Computed values

r²SCAN run on Y2(CO3)3 (I213) finished: phonon frequency ω of the mode with the highest Raman intensity = 1139 cm-1, Raman peak area percent (strongest line) = 16, Raman efficiency of the strongest peak = 26 ×10⁻⁹ per cm per sr, Raman scattering efficiency integrated over the whole spectrum = 160 ×10⁻⁹ per cm per sr, average electronic permittivity εel = 2.65